DFT results

rhombohedral MgSnF6 (R-3) was studied in r²SCAN, where its maximum phonon frequency equals 667 1/cm, its highest Γ-point LO phonon wavenumber equals 667 1/cm, its mean phonon frequency equals 305 1/cm, its Debye characteristic temperature from the first moment of the phonon spectrum equals 584 K, its largest phonon band gap equals 54 1/cm and its phonon zero-point energy EZP equals 56.7 meV atom⁻¹.
As vacancy in BaZnAsF (P4/nmm) (in the growth that favours it most) was studied in r2SCAN with HSE06 band edges, where its defect formation energy of the +3 charge state for EF at the valence band edge equals 0.90 eV, its defect formation energy of the +2 charge state for EF at the valence band edge equals 1.12 eV, its defect formation energy of the +1 charge state for EF at the valence band edge equals 0.85 eV, its defect formation energy of the 0 charge state for EF at the valence band edge equals 1.82 eV and its defect formation energy of the -1 charge state for EF at the valence band edge equals 2.98 eV.
Within PET-OMAD-S (machine-learned potential), monoclinic Sb2As5P5 (Pc) (2:2 superlattice) is found to have a volume per atom of 21 Å3/atom.
Within SevenNet-0 (machine-learned potential), SrCa3O8 (P2) is found to have a shear modulus (VRH average) of 36.09 GPa, a polycrystalline Young's modulus (Hill) of 94.92 GPa, a maximum zone-centre vibrational frequency of the computational cell of 855.5 1/cm, an energy relative to the composition-weighted average of SrO2 and CaO2 in their C2/c forms of 8.545 meV atom⁻¹, a Poisson's ratio (Voigt–Reuss–Hill average) of 0.315 and a longitudinal wave speed cL in a polycrystal of 6.255 km s⁻¹.